Calculated properties

According to r2SCAN meta-GGA, FeCu2Zn8 (C2/m) has a Vzz at the Fe nucleus of 1.12 ×10²¹ V/m², an asymmetry parameter η of the Fe EFG tensor of 0.29, a Vzz at the Cu nucleus of 0.78 ×10²¹ V/m², an asymmetry parameter η of the Cu EFG tensor of 0.53, an abs(CQ) for Cu of 4.16 MHz and a Cu NQR frequency ν_NQR (highest line) of 2.18 MHz.
According to r2SCAN meta-GGA, La3Zn3Ge2SbO14 (P321) has a Vzz at the La nucleus of -14.0 ×10²¹ V/m², an asymmetry parameter η of the La EFG tensor of 0.40, an abs(CQ) for La of 69.8 MHz, a La NQR frequency ν_NQR (highest line) of 14.7 MHz, a Vzz at the Zn nucleus of -6.96 ×10²¹ V/m² and an asymmetry parameter η of the Zn EFG tensor of 0.23.
According to r2SCAN+rVV10, C14H6F8Si (C2/c) has a Vzz at the Si nucleus of 4.69 ×10²¹ V/m² and an asymmetry parameter η of the Si EFG tensor of 0.30.
According to r2SCAN meta-GGA, TiFe2Ni9 (P4/mmm) has a Vzz at the Ti nucleus of 0.07 ×10²¹ V/m², an asymmetry parameter η of the Ti EFG tensor of 0.00, an abs(CQ) for Ti of 0.392 MHz, a Ti NQR frequency ν_NQR (highest line) of 0.084 MHz, a Vzz at the Fe nucleus of -0.05 ×10²¹ V/m² and an asymmetry parameter η of the Fe EFG tensor of 0.00.